Simulation summary

Task: estimate the PBEsol+DMFT at 600 K, paramagnetic result for HfMoN in P4/nmm.
Answer: mass enhancement by DMFT 1.06, electronic heat capacity coefficient γ by DMFT, per formula unit 2.5 mJ/(mol K²), instantaneous local moment by DMFT 1.722 μB, lasting local moment by DMFT 0.08 μB and paramagnet's gap by DMFT 0.0 eV